First-principles data

compound & symmetry & functional & result \\
\hline
LaZrTaO6 & P321 & PBEsol & unit cell volume (Z = 3) 370.2 Å³; volume per atom 13.71 Å³ \\
orthorhombic HfZrSi & Ima2 & r2SCAN & unit cell volume (12 atoms) 227.7 Å³; volume per atom 18.97 Å³ \\
tetragonal ZrSiSe (zirconium silicon selenide) & P4/nmm & r2SCAN & unit cell volume (6 atoms) 112.7 Å³ \\
tetragonal La$_2$Au$_4$Ga$_3$Ge & P$\bar{4}$m2 & r2SCAN & cell volume 209.1 Å³; number of formula units Z 1 \\
tetragonal RbMg$_4$Sb$_3$ & P4/mmm & PBEsol & unit cell volume (Z = 1) 243.3 Å³ \\
Y2IrSe5 & C2 & r²SCAN+rVV10 & volume of the unit cell (Z = 4) 710.4 Å³ \\
zinc-blende aluminum monophosphide & - & PBEsol+D3(BJ) & unit-cell volume 160.5 Å³; number of formula units Z 4 \\
tetragonal NbCoSi$_2$ & P4/mmm & PBE & conventional cell volume (Z = 1) 53.23 Å³; volume per atom 13.31 Å³ \\